At the r²SCAN level, Si5Ge3Sn2 (R3m) (at 4 GPa) shows a change in volume of -4.869 %.
According to HSE, tetragonal ordered Mg0.625Cd0.125Zn0.25O (P4/mmm, #123) (at p = 5 GPa) has a change in volume of -2.810 %.
At the r²SCAN level, CaIrO3 (P6322) (at 2 GPa) shows a change in volume of -1.722 %.